Simulation summary

When TiMn₃RuP₄ (P2₁/m, no. 11) is calculated with r²SCAN+rVV10, the cell volume (Z = 2) is 261.4 Å³ and the volume per atom is 14.52 Å³. When Pt₃PdTe₈ (R3̄m, no. 166) is calculated with BEEF-vdW, the unit cell volume (hexagonal axes, 36 atoms) is 1040 Å³ and the volume per atom is 28.90 Å³. When calcite LuBO3 (R-3c) is calculated with PET-OMAD-S (machine-learned potential), the conventional cell volume (hexagonal axes) is 347.8 Å³ and the number of atoms in the cell is 30. When calcite (calcium carbonate) is calculated with HSE06+D3, the unit cell volume (hexagonal axes) is 362.4 Å³ and the number of atoms in the cell is 30. When NiPdBi₂ (P3̄m1, no. 164) is calculated with r2SCAN meta-GGA, the unit cell volume is 83.76 Å³ and the number of formula units Z is 1. We ran r2SCAN meta-GGA on Sc₄Zr₁₅N₂₀ (R3̄m, no. 166) and found that its unit cell volume (hexagonal axes) is 1409 Å³ and its number of atoms in the cell is 117. We ran r2SCAN meta-GGA on AgCdAlTe₃ (Cc, no. 9) and found that its unit cell volume is 772.8 Å³ and its number of formula units Z is 4. When ZrAlGa₂ (P4/mmm, no. 123) is calculated with DFT (PBEsol), the cell volume (Z = 1) is 66.90 Å³ and the volume per atom is 16.72 Å³.